DFT results

r²SCAN predicts that TmNi2Si2 [No. 139] has a spectral extent of optical hyperbolicity of 0.00 eV and an average interband contribution to Im(ε) in the 800–2500 nm range of 29. r²SCAN+rVV10 with HSE06 band edges predicts that Y substituting for Cd (Y_Cd) in AgCd2InS4 [No. 121] has a donor level (+/0) above E_v of 1.74 eV and a donor level (+/0) below E_c of 0.02 eV. LDA gives heazlewoodite (Ni3S2) a spin moment of nickel of 0.00 Bohr magnetons. r²SCAN predicts that Hf6ZnC4 [No. 63] has a density of states at the Fermi level of 0.29 per eV per atom. HSE06 gives Rh on Si's site in amorphous Si3N4 (mean over sites) (remark: this method failed its lab check in oxides; a learned potential made the glass) an effective U for charge state -1 of 0.88 eV and an effective U for charge state -2 of 0.81 eV. r²SCAN predicts that Nb3Cr2Mo3 [Immm] (on the lattice of Nb3W2Mo3) has an average nearest-neighbor distance ⟨d_NN⟩ of 2.672 Å and a ⟨d_NN⟩ (Cr site, 14-fold coordination) of 2.896 Å. r²SCAN+rVV10 with HSE06 band edges predicts that Se on As's site in InAsSe3 [C2/m] (remark: further charges may be stable) has an acceptor level (0/−) above E_v of 0.54 eV and an acceptor level (0/−) below E_c of 0.34 eV. r²SCAN predicts that Mg2Ni2In [No. 15] has a free-carrier plasma frequency of 3.62 eV, a square root of the mean-square Fermi velocity of 4.96 ×10⁵ m/s, a ρ_0 × λ of 20.5 ×10⁻¹⁶ Ω m², a lowest free-carrier plasma energy of 2.77 eV, a largest principal value of ω_p of 4.30 eV and a ρλ product along the best axis of 15.4 ×10⁻¹⁶ Ω m². r²SCAN predicts that Rh4GaGe3 [R3] has a Rh 4d partial density of states at the Fermi level per eV per Rh atom of 0.87, a Ga 4s partial density of states at the Fermi level per eV per Ga atom of 0.048, a Ga 4p partial density of states at the Fermi level per eV per Ga atom of 0.22, a Ge 4s partial density of states at the Fermi level per eV per Ge atom of 0.069 and a Ge 4p partial density of states at the Fermi level per eV per Ge atom of 0.27. r²SCAN+U+rVV10 predicts that CsMnSbCl6 [No. 149] has a mean Mn spin magnetic moment including the spin polarization it induces of 5 Bohr magnetons. r²SCAN gives Fe2Pd6Au [C2/m] a calculated E_gap with SO coupling of 0.00 eV. r²SCAN predicts that TbYCF2 [No. 156] has an average partial charge on terbium by Bader partitioning of 1.94 e, an average partial charge on yttrium by Bader partitioning of 2.03 e, an average partial charge on carbon by Bader partitioning of -2.26 e and an average partial charge on fluorine by Bader partitioning of -0.86 e. r²SCAN gives KScS2 [P63/mmc] an electron effective mass m_n* (density of states) of 1.9 m0, an effective conduction band density of states (300 K) of 6.7e+19 cm⁻³, a gap to the next-higher conduction band of 0.15 eV, a m_h of 0.84 m0, a density of states effective mass of holes of 2.7 m0 and an effective density of states in the valence band at 300 K of 1.1e+20 cm⁻³. PBEsol gives Pd3Cu [No. 194] a lowest Γ-point phonon frequency excluding acoustic modes (imaginary reported as negative) of 78.80 1/cm. r²SCAN+rVV10 gives GdBrF2 [No. 166] an effective density of states in the valence band at 300 K of 1.7e+20 cm⁻³, a spacing between the uppermost valence band and the next one of like spin of 0.00 eV and an energy separation between the spin-up and spin-down valence-band maxima of 0.04 eV. optB86b-vdW predicts that BeBi [No. 51] has a theoretical density of 8.26 g/cc, an energy above the lowest-energy combination of other phases of 219 meV per atom and a N(E_F) of 0.28 per eV per atom. r²SCAN+rVV10 gives C4H14CuK2N6O8 [P21/c] a shear modulus G of 8.5 GPa, an E of 22.5 GPa, a Poisson's ratio (μ) of 0.32, a theoretical density of 2.08 g/cc, a bulk modulus B of 20.2 GPa and an elastic anisotropy index Aᵁ of 1.1. PET-OMat-S+D3(BJ) (machine-learned potential) gives CsBiS2 [R3m] a K_0 of 39 GPa. r²SCAN gives Y2GaSbO7 [Imma] an rms displacement of Y along the a axis at 298 K of 0.066 Å, a u_rms(Y) along b at 298 K of 0.087 Å, a r.m.s. amplitude of thermal vibration of Y along the c-axis at T = 298 K of 0.082 Å, an rms displacement of Ga along the a axis at 298 K of 0.060 Å, a u_rms(Ga) along b at 298 K of 0.060 Å and a r.m.s. amplitude of thermal vibration of Ga along the c-axis at T = 298 K of 0.059 Å. r²SCAN gives Ni2Si [No. 129] a density of states at the Fermi level of 0.17 per eV per atom. r²SCAN+rVV10 predicts that CaBi2Se4 [R-3m] (at 600 K) has a median heat-carrier MFP of 11 nm, a median group speed of heat-conducting phonon modes of 1.5 km/s and a median relaxation time of heat-carrying phonons of 7.5 ps. r²SCAN predicts that ScHf2Ga2 [P4/mbm] has an elastic tensor component C11 of 200 GPa, an elastic tensor component C12 of 62.0 GPa, an elastic tensor component C13 of 88.0 GPa, an elastic tensor component C33 of 160 GPa, an elastic tensor component C44 of 102 GPa and an elastic tensor component C66 of 80.3 GPa. HSE06+SOC predicts that electrons in the conduction band of double perovskite Ca2TiSiO6 has a maximum PF/τ at 300 K of 21 ×10¹⁰ W/(m K² s), a maximum PF/τ at 600 K of 57 ×10¹⁰ W/(m K² s) and a maximum PF/τ at 900 K of 79 ×10¹⁰ W/(m K² s). r²SCAN gives Pt12ZnSb3 [No. 123] an average Bader volume of Pt of 17.0 Å^3, an average Bader volume of Zn of 10.2 Å^3 and an average Bader volume of Sb of 15.0 Å^3. r²SCAN gives Mg3PdSn [No. 51] an elastic tensor component C11 of 102 GPa, an elastic tensor component C12 of 25.1 GPa, an elastic tensor component C13 of 36.8 GPa, an elastic tensor component C22 of 142 GPa, an elastic tensor component C23 of 38.2 GPa and an elastic tensor component C33 of 83.5 GPa. r²SCAN+rVV10 predicts that MgGe2Se5 [No. 20] has an atomic volume of 26.9 A^3/atom. PET-MAD, by classical dynamics at 300 K predicts that Lu2O2(CN2) [No. 164] (temperature: 1600) has a linear expansion coefficient α at 300 K from uMLIP molecular dynamics of 9.8 10⁻⁶/K. PBEsol gives CsKWO2F4 [No. 8] a calculated bandgap of 2.84 eV. r²SCAN gives NaYGeO4 [No. 62] a K/G of 1.97, a longitudinal sound velocity v_L of 6.14 km/s, a shear sound velocity of 3.38 km/s, a v_m of 3.77 km/s, a Debye temp. of 467 K and a κ_ph,min of 1.2 W/m-K. HSE06 predicts that the (11-20) facet of ScBN2 [No. 156] (6.1 Å film) has a surface energy of -1.14 J/m². HSE06 predicts that AgScSnSe4 [Imma] has a calculated bandgap of 0.21 eV. r²SCAN gives IrPdPt6 [P4/mmm] a Re ε_r at 633 nm wavelength of -25 and an absorptive part ε_2 of the complex permittivity for 633 nm light of 25.